Calculated properties

Within PET-OMat-S (machine-learned potential), SnSiC$_2$ in R3m, rhombohedral is found to have a unit cell volume (hexagonal axes) of 160.5 Å³, a number of formula units Z of 3 and a volume per atom of 13.37 Å³.
monoclinic K₃ThF₇ in Cm was studied in r²SCAN, where its unit-cell volume equals 432.7 Å³ and its number of formula units Z equals 2.
Sn$_3$S$_2$Se$_4$ in Cm, monoclinic was studied in PBE+D3(BJ), where its unit cell volume equals 440.4 Å³ and its number of formula units Z equals 2.
alpha-molybdenum(VI) oxide was studied in GGA-PBEsol, where its volume of the unit cell equals 208.2 Å³ and its number of formula units Z equals 4.
VNi$_{15}$Si$_4$ in P4/mmm, tetragonal was studied in r²SCAN, where its unit-cell volume (20 atoms) equals 209.8 Å³.
Zn3In2S6 in P3m1 was studied in r²SCAN, where its unit cell volume equals 237.6 Å³ and its number of atoms in the cell equals 11.
Within GGA-PBEsol, AlGaP2 in Pmmn is found to have a conventional cell volume of 130.3 Å³, a number of formula units Z of 2 and a volume per atom of 16.29 Å³.
Within GGA-PBEsol, Rb$_3$YTeO$_6$ in R$\bar{3}$c, rhombohedral is found to have a cell volume (hexagonal axes) of 1198 Å³ and a number of formula units Z of 6.
Within GGA-PBE, WTaCSi in R3m, rhombohedral is found to have a cell volume (hexagonal axes, Z = 3) of 163.9 Å³.
Within PET-OMat-S (machine-learned potential), WSiC$_2$ in P$\bar{4}$m2, tetragonal is found to have a cell volume V of 47.38 Å³ and a number of formula units Z of 1.
Within r²SCAN, La$_4$TiZrO$_{10}$ in Amm2, orthorhombic is found to have a unit-cell volume of 547.3 Å³ and a number of atoms in the cell of 32.
HfZrSiO$_6$ in P3m1, trigonal was studied in GGA-PBE, where its unit cell volume equals 90.97 Å³ and its number of formula units Z equals 1.
Pb2As2Te5 in P-3m1 was studied in r²SCAN+rVV10, where its unit cell volume (Z = 1) equals 274.6 Å³.
Within PET-OMAD-S (machine-learned potential), AlInB$_4$SbAs$_5$ in Cm, monoclinic is found to have a volume of the conventional unit cell (Z = 2) of 423.9 Å³ and a volume per atom of 17.66 Å³.
Within GGA-PBEsol, Fe2Co7Pd3 in Cm is found to have a unit cell volume (Z = 2) of 282.1 Å³.
Within PET-OMAD-S (machine-learned potential), AgCuSe (copper silver selenide) in P4/nmm, tetragonal is found to have a conventional cell volume (Z = 2) of 100.9 Å³.